Computed values

Compound  Symmetry  Method  Result
RhO2  P42/mnm  DFT (r2SCAN)  cell volume 62.40 Å³; number of formula units Z 2
MgO4Sr3  Pm-3m, No. 221  hybrid DFT (HSE06)  unit-cell volume 124.7 Å³; number of formula units Z 1